orthorhombic Mn4Rh2As3 (Amm2); r²SCAN; Fermi-level DOS projected onto Mn 3d orbitals (per eV per Mn atom): 0.36; Fermi-level DOS projected onto Rh 4d orbitals (per eV per Rh atom): 0.48; Fermi-level DOS projected onto As 4s orbitals (per eV per As atom): 0.021; Fermi-level DOS projected onto As 4p orbitals (per eV per As atom): 0.22
rhombohedral Y3Mg2VS8 (R-3m), evaluated at temperature T = 300 K; r²SCAN; lattice thermal conductivity along the a axis within a single 100 nm grain: 3.1 W/m·K; κ_L ∥ b (within one 100 nm grain): 3.1 W/m·K; c-axis lattice thermal conductivity of a single 100 nm grain: 2.7 W/m·K
gamma-In2Se3 (P6_1); the study of doping limits (r2SCAN, against HSE06's band edges); upper limit of the Fermi level under n-type doping, measured down from the CBM: -0.31 eV; Fermi-level limit for hole doping, measured upward from the top of the valence band: 0.60 eV; doping limit (lesser of n-type and p-type): -0.31 eV
monoclinic Pd8Te2S (C2/m); r²SCAN; minimum palladium–sulfur bond distance d_min: 2.50 Å; minimum palladium–tellurium bond distance d_min: 2.60 Å
diamond cubic Si (Fd-3m), Zn on Si's site next to interstitial H; HSE (remark: at or just beyond a band edge in HSE06); donor level (1+/0) above E_v: -0.06 eV; donor level (1+/0) below E_c: 1.21 eV
hexagonal Sn6SiO8 (P6_3mc); r²SCAN (remark: has imaginary modes); maximum imaginary frequency in the phonon spectrum (given as negative): -90 cm^-1; maximum phonon frequency: 874 cm^-1; highest zone-center longitudinal optical phonon frequency: 874 cm^-1
tetragonal OsGa3 (P4_2/mnm), 189Os Mössbauer spectrum; r²SCAN; δ(Os) relative to the ¹⁸⁹Ir source: 0.45 mm/s
film of orthorhombic KNbO3 (100) on tetragonal BaTiO3 (100); r2SCAN+rVV10; W_sep: 1.14 J/m²; shortest distance across the interface: 2.00 Å; interface dipole barrier: -2.68 eV
orthorhombic MgRuIn (Pmmm); r²SCAN (remark: without LO-TO splitting); top zone-centre optical mode: 310 cm^-1
monoclinic BaBiAlS4 (P2_1/m), electrons; HSE06 + spin-orbit coupling; Seebeck coefficient α for a doping density of 1e+18/cm³ at 900 K: -770 uV/K; Seebeck coefficient α for a doping density of 1e+19/cm³ at 900 K: -572 uV/K; Seebeck coefficient α for a doping density of 1e+20/cm³ at 900 K: -373 uV/K; Seebeck coefficient α for a doping density of 1e+21/cm³ at 900 K: -174 uV/K
tetragonal CrNb2O6 (P4_2/mnm); r2SCAN+U; dE_g/dP: 6.9 meV/GPa; calculated V(dE_g/dV): -1.64 eV; calculated slope of the minimum direct gap vs. ln(V/V_0): -1.74 eV; d ln M/d ln V: 0.19; bulk modulus B: 237 GPa
tetragonal Na4OBr2 (I4/mmm); r2SCAN shifted to the HSE06 gap; refractive index in the long-wavelength limit: 1.66; high-frequency dielectric constant: 2.76; n(589 nm): 1.70; birefringence in the long-wavelength limit: 0.001; birefringence (λ = 589 nm): 0.000; V-number: 25
monoclinic SrAlF5 (P2_1/c); r²SCAN; calculated lowest direct bandgap: 8.45 eV
tetragonal Pt4Pd3Si (I4/mmm), applied [110]–[001] shear of +2.25%; HSEsol; calculated band gap: 0.00 eV
Ti4SnP2S (P-6m2); r²SCAN; Im ε_inter at ħω = 3 eV: 12; Im ε_inter at ħω = 5 eV: 9.0
trigonal TbMgInCl6 (P-31c); r2SCAN+rVV10 shifted to the HSE06 gap; refractive index at 589 nm (E ⊥ c): 1.85; n_c(589 nm): 1.86
monoclinic Be2Si2As3P (C2); diffusion Monte Carlo on cohesion (with LDA's fixed nodes); diffusion Monte Carlo cohesive energy: 3.87 eV per atom
monoclinic SrAl2O4 (P2_1/m); r²SCAN; effective mass of electrons: 1.19 m₀
trigonal Sc2WO6 (P321); r²SCAN (remark: signs depend on the cell's orientation); linear EO (Pockels) coefficient r11: 0.69 pm/V; linear EO (Pockels) coefficient r41: -0.51 pm/V
trigonal CoTa2O6 (P321); r2SCAN+U; electron DOS effective mass: 6.2 m₀; CB effective density of states at 300 K: 3.9e+20 cm⁻³; ΔE to next CB (same spin): 0.05 eV; E_CBM(opposite spin) − E_CBM: 0.01 eV; m_h*: 9.5 m₀; valence band DOS mass: 9.6 m₀
monoclinic NiC2N2SeS (Cm); HSE (remark: doubtful: it includes the strain energy of another functional's geometry); mixing enthalpy with respect to C2/m NiC2N2S2 and C2/m NiC2N2Se2: 2.767 meV per atom
trigonal LiSrZnF6(11-20) (P312), 10.3 Å thick; r²SCAN; density of states N(E) averaged over approximately E_F ± 0.2 eV: 0.919 states/eV per atom
monoclinic ordered Hf0.5Ti0.5O2 (P2/c), Hf vacancy (V_Hf), in the growth limit that most favours this defect; r2SCAN with HSE06 band edges; formation energy (charge -3, Fermi level at VBM): 11.71 eV; formation energy (charge -4, Fermi level at VBM): 13.05 eV
rhombohedral ordered Mg0.25Hg0.75Te (R3m); GGA-PBEsol; lowest zone-center optical phonon frequency (negative if imaginary): 17.78 cm^-1; κ_lat ⊥ c at 300 K: 1.717 W/m·K